formula, symmetry, system, method, remark, result
TaMnCoGa, F-43m, -, r2SCAN, -, energy above hull 139 meV/atom; cohesive energy 4.87 eV/atom; density 11.82 g/cm³; formation energy with spin-orbit coupling -0.182 eV/atom
Cs2Sn(IO3)6, R-3, -, r2SCAN, -, rms displacement along one axis at 298 K (Cs) 0.125 Å; rms displacement along one axis at 298 K (Sn) 0.093 Å; rms displacement along one axis at 298 K (I) 0.102 Å; rms displacement along one axis at 298 K (O) 0.139 Å
Cd2NiO4, C2/m, "temperature: 600, bands: hse06, carriers: holes, doping: 19", "strained cells' levels (r2SCAN, without spin-orbit coupling)", -, holes' deformation potential 2.6 eV
Pm-3m NbRh3(111) on P63/mmc Tl(0001), -, -, r2SCAN+rVV10, -, work of separation 2.36 J/m²; shortest distance across 2.67 Å; contact potential 1.51 eV
YPdSi2, Cmcm, -, r2SCAN, -, plasma frequency 4.67 eV; rms Fermi velocity 6.86 ×10⁵ m/s; resistivity times mean free path 16.8 ×10⁻¹⁶ Ω m²; lowest plasma frequency 3.76 eV; highest plasma frequency 5.28 eV; resistivity times mean free path along best axis 13.2 ×10⁻¹⁶ Ω m²
6H-zinc selenide, -, -, r2SCAN, -, rms displacement along one axis at 298 K (Zn) 0.112 Å; rms displacement along one axis at 298 K (Se) 0.096 Å
Rh3CuAl4, P4/mmm, -, the RPA on formation and cohesion (on r2SCAN's orbitals), -, formation energy by the RPA -0.88 eV per atom; cohesive energy by the RPA 5.01 eV per atom
MgBi4O8, P-1, "(001) biaxial strain, ε = -1%", r2SCAN, -, lowest optical phonon at the zone centre (negative if imaginary) 46.40 cm⁻¹
Bi6TeO12, R-3, "carbon-for-oxygen substitution (C_O), Wyckoff site 18f, x = 0.04, y = 0.17, z = 0.88, optimal growth conditions for forming this defect", r2SCAN+rVV10 with HSE06 band edges, further charges may be stable, formation energy with Fermi level in mid gap 6.24 eV
ordered Hf0.5Zr0.5O2, P-4m2, start: r²SCAN, GW (G₀W₀@r2SCAN), -, calculated band gap 6.38 eV
Ca3Y3MgS8, R-3m, -, r2SCAN, -, reflectance (450 nm) 16 %; reflectance (550 nm) 13 %; reflectance (633 nm) 10 %; reflectance (650 nm) 9 %
CeRhSe3, Pnma, -, HSE06, -, calculated band gap 0.74 eV
In2AlVO6, R3, -, r2SCAN+U shifted to the HSE06 gap, -, refractive index at long wavelengths 2.01; electronic permittivity 4.03; refractive index at 589 nm 2.05; birefringence at long wavelengths 0.070; birefringence at 589 nm 0.079; onset of direct absorption at 1 per μm 2.97 eV
Sb2S3 (100)/LaTaO4 (001) junction, -, -, r2SCAN+rVV10, -, work of separation 0.452 J/m²; shortest distance across 2.09 Å; interface dipole 1.18 eV
Ta3Ru5B2, P4/mbm, conduction electrons, r2SCAN with spin–orbit coupling, "The undoped crystal's own electrons and holes change the coefficient by 10 μV/K or more up to 10²¹ per cm³ at 300 K, up to 10²¹ at 600 K and up to 10²¹ at 900 K, and the second set's often at heavier doping and lower temperature too. Those values hang on the overlap, and on giving electrons and holes the same relaxation time. r2SCAN can close a real gap. HSE06 gives these bands no gap", highest power factor over relaxation time (300 K) 0.11 ×10¹⁰ W/(m K² s); highest power factor over relaxation time (600 K) 0.46 ×10¹⁰ W/(m K² s); highest power factor over relaxation time (900 K) 1.6 ×10¹⁰ W/(m K² s)
NbNi12Sb3, Pmm2, "(100) slab, spin polarization neglected", r2SCAN, -, surface energy 1.52 J/m²
K4NdDy3Te8, R-3m, "neutral Te vacancy, site 18h at 0.16 0.84 0.1, Te-rich", r2SCAN+rVV10, -, unrelaxed formation energy 4.51 eV
ErB2C2, P4/mbm, electrons, HSE06, -, highest power factor over relaxation time (300 K) 1.5 ×10¹⁰ W/(m K² s); highest power factor over relaxation time (600 K) 5.1 ×10¹⁰ W/(m K² s); highest power factor over relaxation time (900 K) 8.8 ×10¹⁰ W/(m K² s)
KNaAg2C4N4, P2/m, at 4 GPa, r2SCAN, -, volume 15.8 Å³ per atom
NbV2Pt, P42/mmc, -, r2SCAN, -, interband ε2 (0.5 eV) 124; interband ε2 (0.75 eV) 71; interband ε2 (1 eV) 57; interband ε2 (1.25 eV) 49; interband ε2 (1.5 eV) 48; interband ε2 (2 eV) 33
YSc3Al8, R3m, -, r2SCAN, -, absorption of a small sphere in water (400 to 700 nm) 14 μm²/μm³; absorption of a small sphere in water (700 to 1350 nm) 3.8 μm²/μm³
CsAlH4 (cesium alanate), F-43m, -, WC, -, calculated smallest direct gap 4.662 eV
Na2Pb2Te3, R-3m, -, r2SCAN, -, electronic permittivity 10.67
Zr2AuGe2, P4/mbm, -, r2SCAN, -, mean Bader basin volume (Zr) 15.0 Å³; mean Bader basin volume (Au) 23.6 Å³; mean Bader basin volume (Ge) 19.2 Å³